Simulation summary

NiAg$_{11}$Sn$_{3}$Sb (space group #6) / r²SCAN / unit-cell volume 295.5 Å³ / number of atoms in the cell 16
Mg2MnSnO6 (space group R3) / r2SCAN+U+rVV10 / unit-cell volume (hexagonal axes, 30 atoms) 306.6 Å³
diamond-cubic Ge (space group Fd-3m) / PET-MAD-S 1.6 (machine-learned potential) / unit-cell volume (8 atoms) 184.0 Å³
Ba$_{2}$CuCr$_{2}$F$_{14}$ (space group #15) / r2SCAN+U / unit-cell volume (Z = 4) 1085 Å³
rocksalt SrSe (space group #225) / PET-OMAD-S (machine-learned potential) / unit-cell volume (Z = 4) 238.0 Å³
InAlNSb (space group Pmm2) / PET-MAD-S 1.6 (machine-learned potential) / unit-cell volume 82.76 Å³ / number of formula units Z 1 / volume per atom 20.69 Å³
PbS (space group #62) / r2SCAN+rVV10 / unit-cell volume 208.7 Å³ / number of formula units Z 4
HfCu4Cd (space group F-43m) / GGA-PBEsol / unit-cell volume (24 atoms) 333.0 Å³ / volume per atom 13.87 Å³
Ag$_{8}$Cd$_{4}$CoSn$_{3}$Se$_{12}$S$_{4}$ (space group #8) / r2SCAN+rVV10 / unit-cell volume 1654 Å³ / number of atoms in the cell 64 / volume per atom 25.85 Å³
In$_{4}$SbPBi$_{2}$ (space group #82) / BLYP / unit-cell volume 611.7 Å³ / number of formula units Z 2
Ga7AlAs8 (space group Cm) / GFN1-xTB (tight binding) / unit-cell volume 761.0 Å³ / number of formula units Z 2
AuAg$_{2}$In (space group #156) / GGA-PBEsol / unit-cell volume (4 atoms) 72.49 Å³
Mn$_{6}$AlGa$_{2}$Si$_{3}$ (space group #71) / GGA-PBEsol / unit-cell volume (Z = 2) 285.4 Å³
CsCuGeF$_{6}$ (space group #149) / PBE0 / unit-cell volume (9 atoms) 170.2 Å³
monoclinic L-histidine (C$_{6}$H$_{9}$N$_{3}$O$_{2}$) / SevenNet-0+D3(BJ) (machine-learned potential) / unit-cell volume 339.2 Å³ / number of atoms in the cell 40
Mg$_{2}$HfTiN$_{4}$ (space group #10) / r²SCAN / unit-cell volume 84.11 Å³ / number of atoms in the cell 8